Calculated properties

crystal & symmetry & system & theory & result \\
\hline
EuRhIn & Pnma, #62 & 151Eu Mössbauer spectroscopy & DFT (r2SCAN) & chemical isomer shift of europium with respect to EuF$_3$ -5.4 mm/s; Eu quadrupole interaction eQV_zz 7.61 mm/s; principal EFG component V$_{zz}$ at the Eu site 6.06 ×10²¹ V/m²; (V$_{xx}$ − V$_{yy}$)/V$_{zz}$ at the Eu site 0.13 \\
Eu6UO12 & R-3 & 151Eu Mössbauer spectrum & DFT (r2SCAN) & chemical isomer shift of europium with respect to EuF$_3$ 0.9 mm/s \\